Calculated properties

According to r2SCAN+U, rhombohedral RaFeO3 (space group R3m, No. 160) has a maximum spin moment within an atomic sphere of 3.81 μ_B.

At the r2SCAN level, the (112) surface of HoFeCo (space group Imma) shows a γ_surf of 1.79 J m-2.

According to r2SCAN, tetragonal FeInO2F2 (space group I41md, No. 109) has a ΔH_f of -2.10 eV atom⁻¹.

At the r2SCAN level, NbCoGe (space group F-43m) shows an incompressibility of 195 GPa.

According to r2SCAN, triclinic Ge7Si25 (space group P1, No. 1) has a hull distance of 6 meV atom⁻¹, a cohesive energy of 4.49 eV atom⁻¹ and a ρ of 3.04 g/cm^3.

At the r2SCAN level, tetragonal MgAu14Ga (space group P4/mmm, No. 123) shows a reflectivity (450 nm) of 49 %, a reflectivity (550 nm) of 60 %, a reflectivity (633 nm) of 79 % and a reflectivity (650 nm) of 82 %.

At the rVV10 level, orthorhombic ZrSSe (space group Pmn21, No. 31) shows an average volume per atom of 25.0 A^3/atom.

At the HSE06 level, Na8Bi2Te (space group Immm) shows a theoretical band gap of 0.43 eV.

According to r2SCAN, orthorhombic Hf2Zn2In (space group Cmmm, No. 65) has a Bader partial charge averaged over Hf sites of 1.14 e, a Bader partial charge averaged over Zn sites of -0.76 e and a Bader partial charge averaged over In sites of -0.76 e.

According to r2SCAN+rVV10, RbAgNpTe3 (space group Cmcm) has a magnetic moment per atom of 0.00 μ_B/atom.

According to r2SCAN, orthorhombic Mg8Zn3Ga2 (space group Cmmm, No. 65) has a bandwidth of hyperbolic dispersion of 0.00 eV and a mean ε2 over 800–2500 nm (interband only, no Drude term) of 38.

At the r2SCAN+rVV10 level, orthorhombic Ti3Co (space group Cmcm, No. 63) shows a D(E) averaged from about 0.4 eV below to about 0.4 eV above E_F of 1.193 states/eV per atom.

According to r2SCAN, Pd2PtBi4 (space group R-3m) has a bandwidth of hyperbolic dispersion of 0.00 eV and a mean ε2 over 800–2500 nm (interband only, no Drude term) of 45.

At the r2SCAN level, tetragonal Fe5Ga2Si (space group I4/mmm, No. 139) shows a 3d-projected electron count per Fe site in the occupied bands of 6.8, an occupied Fe 3d band center relative to the Fermi level of -2.84 eV, a 4s-projected electron count per Ga site in the occupied bands of 1.0, an occupied Ga 4s band center relative to the Fermi level of -7.84 eV, a 4p-projected electron count per Ga site in the occupied bands of 2.6 and an occupied Ga 4p band center relative to the Fermi level of -4.61 eV.

According to PBEsol, orthorhombic Al2GaBAs4 (space group Pmm2, No. 25) (remark: doubtful) has a total (electronic + ionic) dielectric constant of 13.4.

According to r2SCAN, triclinic SrMgSn(PO4)2 (space group P-1, No. 2) has a principal component of the electric field gradient at the strontium site of 8.56 ×10²¹ V/m², a Sr-site field-gradient asymmetry parameter of 0.82, an abs(C_Q) for Sr of 63.2 MHz, a highest Sr NQR frequency of 9.93 MHz, a principal component of the electric field gradient at the magnesium site of 2.17 ×10²¹ V/m² and a Mg-site field-gradient asymmetry parameter of 0.61.